With DFT-r2SCAN, we obtain for MgZrNi4 (F-43m) a unit cell volume of 314.9 Å³ and a number of formula units Z of 4.
Calculations on cubic perovskite CaSnO3 (Pm-3m) with OFR2 yield a unit cell volume of 64.93 Å³ and a number of atoms in the cell of 5.
With DFT-PBEsol, we obtain for trigonal SnSi3CGe3 (No. 156) a unit cell volume of 158.4 Å³ and a number of atoms in the cell of 8.
With rev-vdW-DF2, we obtain for AlTe (C2/m) a unit cell volume (Z = 12) of 753.3 Å³.